{"formula": "GaHfNbO6", "sg": "P42nm", "xc": "r2SCAN with the gap of HSE06, with independent particles", "film's extinction coefficient k at 193 nm": 1.43, "film's refractive index n at 193 nm": 1.97}
{"formula": "La8Mg2N9", "sg": "R-3m", "xc": "r2SCAN, with independent particles", "film's extinction coefficient k at 193 nm": 1.36, "film's refractive index n at 193 nm": 2.28}
{"formula": "Sr2La3Nb3O14", "sg": "C2", "xc": "r2SCAN with the gap of HSE06, with independent particles", "film's extinction coefficient k at 193 nm": 1.14}
{"formula": "Ba4Sn2Bi5", "sg": "I4/mmm", "xc": "r2SCAN+rVV10, with independent particles", "film's extinction coefficient k at 193 nm": 1.72, "film's refractive index n at 193 nm": 0.88, "thickness for an optical density of 3 at 193 nm [nm]": 66}